Calculated properties

The (023) face of Sc4SiS2 [#63] was studied in r2SCAN+rVV10, where its electron work function equals 3.22 eV.